First-principles data

Crystal; Space group; Theory; Result
Eu2Ir3Pt; R-3m; MACE-MPA-0 (machine-learned potential); volume of the conventional unit cell (hexagonal axes, Z = 3) 340.3 Å³
As4O4Cl12; P-1; r2SCAN+D4; "volume of the conventional unit cell 467.8 Å³; number of atoms in the cell 20; volume per atom 23.39 Å³"
Co2Al3; I4/mmm; r2SCAN; volume of the conventional unit cell (Z = 2) 121.8 Å³
titanium carbide; P63/mmc; SevenNet-0 (machine-learned potential); volume of the conventional unit cell (4 atoms) 49.02 Å³
PbSi3Ge4; Amm2; PBE; volume of the conventional unit cell (16 atoms) 390.5 Å³
GaAl5NAs5; P3m1; HSEsol; "volume of the conventional unit cell 242.7 Å³; number of formula units Z 1"
InGaO3; R-3; SevenNet-l3i5+D3(BJ) (machine-learned potential); volume of the conventional unit cell (hexagonal axes, 30 atoms) 342.3 Å³
RbTe2O6; Fd-3m; PBE; "volume of the conventional unit cell 1168 Å³; number of formula units Z 8; volume per atom 16.22 Å³"
cubic double perovskite SFMO; -; r2SCAN; "volume of the conventional unit cell (Z = 4) 491.6 Å³; volume per atom 12.29 Å³"
Y2PTe2S; P-3m1; r2SCAN; "volume of the conventional unit cell 148.2 Å³; number of formula units Z 1; volume per atom 24.70 Å³"
KIn3; Fm-3m; TPSS; "volume of the conventional unit cell 458.1 Å³; number of atoms in the cell 16; volume per atom 28.63 Å³"
rhombohedral gallium fluoride; -; r2SCAN; volume of the conventional unit cell (hexagonal axes, Z = 6) 278.4 Å³